Computed values

HISS predicts that an aluminum-on-germanium substitution (AlGe) in Ga2 Ge2 O7 (C2/m) (site fraction 1/6) (remark: doubtful: the cell isn't fully relaxed) has a calculated widest gap near the Fermi level of 3.490 eV, a calculated gap between filled and empty levels of 3.490 eV, a net spin moment of the cell of 1 μB and a largest spin moment on one atom of 0.788 μB.